Formula, Space group, Case, Method, Remark, Result
monolayer Mg(OH)2 stacked on monolayer SnSb2Te4, -, -, r2SCAN+rVV10, -, interlayer binding energy 12.8 meV/Å²; vdW gap width 2.61 Å; dipole-induced potential step at the interface -0.191 eV
monoclinic Sr2Au3Ga, "Cm, monoclinic", ISPIN = 1, r²SCAN, -, heat of formation -0.75 eV/atom
zircon-type scandium orthophosphate, -, -, "PET-OMAD, harmonic, on a structure that the potential relaxed and DFT didn't", without LO-TO splitting, highest-frequency Γ mode without LO–TO splitting 1054 1/cm
SrCo2Ge2, I4/mmm, dilute Sb solute, r²SCAN, it replaces Ge; with a chemical potential of -0.37 eV for the replaced atom, E_sol relative to the pure solute element -0.27 eV
tetragonal CsNi(CN)2Br, "I4/mmm, tetragonal", -, r²SCAN, -, bulk modulus divided by modulus of rigidity 2.28; speed of sound (longitudinal) 3.84 km/s; transverse wave speed c_T 2.02 km/s; mean sound speed 2.26 km/s; T_D 244 K; amorphous limit of the lattice thermal conductivity 0.58 W m-1 K-1
rhombohedral MgCd2ZnSe4, "R3m, rhombohedral", -, rMGGAC, -, CBM effective mass 0.18 mₑ
orthorhombic BaAg2ZnIn, "Imm2, orthorhombic", -, r²SCAN, -, worst-axis resistivity scaling figure of merit ρ_0 × λ 26.8 ×10⁻¹⁶ Ω m²
trigonal MgSb4Te7, "P-3m1, trigonal", -, r2SCAN and r2SCAN+rVV10, -, ε_∞ 27.2; ionic permittivity 77.1; refraction index 5.21; birefringence Δn 1.261; sub-gap reflectivity R 0.460; electronic contribution to the polarizability 81.8 Å³ per formula unit
Sc5Rh4In, P4/mmm, -, r²SCAN, -, Sc 3d PDOS at E_F (states/eV/Sc atom) 0.33; Rh 4d PDOS at E_F (states/eV/Rh atom) 0.33; In 5s PDOS at E_F (states/eV/In atom) 0.035; In 5p PDOS at E_F (states/eV/In atom) 0.43
Ga8SbAs7, F-43m, -, r2SCAN + spin-orbit coupling, "The undoped crystal's own electrons and holes change the coefficient by 10 μV/K or more up to 10¹⁸ per cm³ at 600 K and up to 10¹⁹ at 900 K, and the second set's often at heavier doping and lower temperature too. Those values, of which some even have their sign reversed, hang on the gap, and on giving electrons and holes the same relaxation time. r2SCAN usually makes a gap too narrow. HSE06 gives these bands a gap of 0.83 eV", intrinsic σ/τ at 300 K 0.00033 ×10¹⁸ per Ω m s; intrinsic σ/τ at 600 K 0.048 ×10¹⁸ per Ω m s; intrinsic σ/τ at 900 K 0.31 ×10¹⁸ per Ω m s
tetragonal CsRbSnCl4, "I4mm, tetragonal", -, r2SCAN+rVV10, -, effective mass of holes in the a–b plane 0.16 mₑ
HZO, "I41/amd, tetragonal", "(110)-oriented surface, 7.1 Å thick film", MS2, -, surface EA 1.85 eV
orthorhombic Sr4Rh, "Cmce, orthorhombic", -, r2SCAN+rVV10, -, elastic shear modulus 9.6 GPa; Young's modulus 24.2 GPa; Poisson's ratio (μ) 0.26; theoretical density 3.43 g/cm^3; hydrostatic bulk modulus 16.4 GPa; universal anisotropic index 0.40
orthorhombic Sr24Ge7SiO40, "Imm2, orthorhombic", -, r2SCANh, -, net spin moment 0.00 Bohr magnetons per atom
tetragonal calcium acetylide, "I4/mmm, tetragonal", under 8 GPa, GGA-PBEsol, -, volume change -10.23 %
monoclinic La4AuIn, "P21/m, monoclinic", -, r²SCAN, -, indium 5s occupation number per atom 1.2; centre of gravity of the occupied In 5s states with respect to the Fermi energy -5.31 eV; indium 5p occupation number per atom 2.1; centre of gravity of the occupied In 5p states with respect to the Fermi energy -1.33 eV